Calculated properties

[r2SCAN] trigonal In3GaAl2N6 [P3m1]: lowest optical phonon at the zone centre (negative if imaginary) = 54.86 cm⁻¹, mean lattice thermal conductivity at 300 K = 54.86 W/(m K), lattice thermal conductivity across the c axis at 300 K = 68.62 W/(m K), mean lattice thermal conductivity at 300 K with a single isotope of each element = 55.58 W/(m K)
[r2SCAN+D3(BJ)] hexagonal Al2Ge [P6_3/mmc]: lowest optical phonon at the zone centre (negative if imaginary) = 50.40 cm⁻¹
[PBEsol] tetragonal Na2CuAsS4 [I-42m]: lowest optical phonon at the zone centre (negative if imaginary) = 72.86 cm⁻¹
[PBEsol] tetragonal Zr2TiRh [P4/mmm]: lowest optical phonon at the zone centre (negative if imaginary) = 109.1 cm⁻¹